DFT results

DFT (PBE) run on Pr2MgGe2 (space group P4/mbm, #127) finished: crystal density = 5.95 g cm⁻³, E_hull (compound itself excluded from the hull) = -27 meV/atom, DOS at the Fermi level = 0.40 per eV per atom
DFT (PBE) run on BeSO4·H2O (space group Cc) finished: crystal density = 2.10 g cm⁻³, E_hull (compound itself excluded from the hull) = 21 meV/atom, crystal binding energy relative to isolated atoms = 4.54 eV/atom
r2SCAN meta-GGA run on YRh2Al3 (space group P6/mmm, #191) finished: crystal density = 6.10 g cm⁻³, crystal binding energy relative to isolated atoms = 5.26 eV/atom, DOS at the Fermi level = 0.545 per eV per atom
r2SCAN meta-GGA run on Sr4ZnRe2O12 (space group R-3m, #166) finished: crystal density = 6.83 g cm⁻³, crystal binding energy relative to isolated atoms = 5.54 eV/atom
r2SCAN meta-GGA run on LaIn3 (space group Pm-3m, #221) finished: crystal density = 7.41 g cm⁻³, crystal binding energy relative to isolated atoms = 3.37 eV/atom, DOS at the Fermi level = 0.576 per eV per atom
r2SCAN meta-GGA run on ScTcB4 (space group Cmmm, #65) finished: crystal density = 5.39 g cm⁻³, E_hull (compound itself excluded from the hull) = 54 meV/atom, crystal binding energy relative to isolated atoms = 6.50 eV/atom, DOS at the Fermi level = 0.29 per eV per atom
r²SCAN+rVV10 run on LuSn2 (space group Cmcm) finished: crystal density = 9.29 g cm⁻³, E_hull (compound itself excluded from the hull) = -26 meV/atom, crystal binding energy relative to isolated atoms = 4.40 eV/atom, DOS at the Fermi level = 0.37 per eV per atom
r²SCAN+rVV10 run on Li5Hg2Bi5 (space group P4mm, #99) finished: crystal density = 8.67 g cm⁻³, E_hull (compound itself excluded from the hull) = 26 meV/atom, crystal binding energy relative to isolated atoms = 2.18 eV/atom, DOS at the Fermi level = 0.28 per eV per atom
r2SCAN meta-GGA run on V2O5 (space group Fdd2) finished: crystal density = 2.17 g cm⁻³, crystal binding energy relative to isolated atoms = 5.79 eV/atom [experimental value: V2O5 (Pmmn): density = 3.335 g/cm³; V2O5 (orthorhombic, Pmmn): cohesive energy = 3802 kJ/mol (atomization energy at 0 K)]
r²SCAN+U run on MnReF6 (space group R3, #146) finished: crystal density = 4.88 g cm⁻³, E_hull (compound itself excluded from the hull) = 102 meV/atom
r2SCAN meta-GGA run on Ba6Pd (space group P21/m, #11) finished: crystal density = 3.87 g cm⁻³, crystal binding energy relative to isolated atoms = 2.52 eV/atom, DOS at the Fermi level = 0.77 per eV per atom
DFT (PBE) run on Pb4C3Ge (space group P-43m, #215) finished: crystal density = 8.644 g cm⁻³, mean distance to the closest neighbouring atom = 2.421 Å, a = 5.647 Å, average of the 4 shortest interatomic distances from the Pb site = 2.450 Å
r2SCAN meta-GGA run on FeNiAs (space group P-62m, #189) finished: crystal density = 8.14 g cm⁻³
r2SCAN meta-GGA run on Li4CuNBr2 (space group Immm) finished: crystal density = 3.20 g cm⁻³, crystal binding energy relative to isolated atoms = 3.24 eV/atom
r²SCAN+rVV10 run on BaPdTe (space group P-6m2, #187) finished: crystal density = 7.11 g cm⁻³, E_hull (compound itself excluded from the hull) = 54 meV/atom, crystal binding energy relative to isolated atoms = 4.41 eV/atom, DOS at the Fermi level = 0.01 per eV per atom
r2SCAN meta-GGA run on ThFeAl (space group P-62m, #189) finished: crystal density = 8.73 g cm⁻³, crystal binding energy relative to isolated atoms = 4.92 eV/atom, DOS at the Fermi level = 0.608 per eV per atom
r2SCAN meta-GGA run on YIr3GaSi (space group C2/m) finished: crystal density = 12.78 g cm⁻³, crystal binding energy relative to isolated atoms = 6.40 eV/atom, DOS at the Fermi level = 0.401 per eV per atom
DFT (PBEsol) run on MgRh2Cd (space group Fm-3m, #225) finished: crystal density = 9.25 g cm⁻³, DOS at the Fermi level = 0.64 per eV per atom
r²SCAN+rVV10 run on Cs2SnI4 (space group I4/mmm, #139) finished: crystal density = 4.17 g cm⁻³, E_hull (compound itself excluded from the hull) = 32 meV/atom, crystal binding energy relative to isolated atoms = 2.80 eV/atom
r²SCAN+rVV10 run on FeSeCl8 (space group Cm, #8) finished: crystal density = 2.70 g cm⁻³, E_hull (compound itself excluded from the hull) = 74 meV/atom, crystal binding energy relative to isolated atoms = 2.48 eV/atom
r2SCAN meta-GGA run on Co2CuGe2 (space group Pmma, #51) finished: crystal density = 8.62 g cm⁻³, E_hull (compound itself excluded from the hull) = 25 meV/atom, crystal binding energy relative to isolated atoms = 4.28 eV/atom, DOS at the Fermi level = 0.41 per eV per atom
r2SCAN meta-GGA run on Sr7Co2O10 (space group Imm2, #44) finished: crystal density = 5.24 g cm⁻³, E_hull (compound itself excluded from the hull) = 35 meV/atom, crystal binding energy relative to isolated atoms = 5.20 eV/atom, DOS at the Fermi level = 0.18 per eV per atom
r2SCAN meta-GGA run on KBaGeSi3 (space group P21, #4) finished: crystal density = 3.61 g cm⁻³, E_hull (compound itself excluded from the hull) = 122 meV/atom, crystal binding energy relative to isolated atoms = 3.66 eV/atom, DOS at the Fermi level = 0.53 per eV per atom
DFT (PBE) run on phosphorus oxynitride (space group R32, #155) finished: crystal density = 2.33 g cm⁻³, crystal binding energy relative to isolated atoms = 5.02 eV/atom